crystal, symmetry, method, remark, result
hafnium platinum indium antimonide Hf2Pt2InSb, I-42d, r2SCAN+rVV10, -, total spin moment 0.00 μB per formula unit
intermetallic Zr3Co3Zn2Hg, Amm2, PBEsol, -, magnetic moment per formula unit 0.24 μB
wurtzstannite Cu2FeSnS4, -, r2SCAN, -, magnetic moment per formula unit 0.00 μB
thallium lutetium scandium oxide TlLu3Sc4O12, Pm, r2SCAN, -, magnetic moment per formula unit 0.00 μB
Lu2CdO2Br4, P-3m1, r2SCAN, -, total magnetic moment 0.00 μB per formula unit
pyrochlore Y2Ti2O7, -, HSE06, -, total magnetic moment per formula unit 0.00 μB
litidionite (KNaCuSi4O10), -, r2SCAN, -, total spin moment 1.00 μB per formula unit
NiCo2Ti3(PO4)6, R3, r2SCAN+U, -, total magnetic moment per formula unit 4.00 μB
Zn3BN3, R3c, r2SCAN, -, magnetic moment per formula unit 0.00 μB
fluorite-type CoF2, -, r2SCAN+rVV10, -, total spin moment 0.00 μB/formula unit
ThMgIn2, P4/mmm, r2SCAN, -, magnetic moment 0.00 μB per formula unit
intermetallic RuCuIr2, Fm-3m, r2SCAN, doubtful: two programs disagree under PBEsol; another spin order may be lower, total spin moment 3.13 μB per formula unit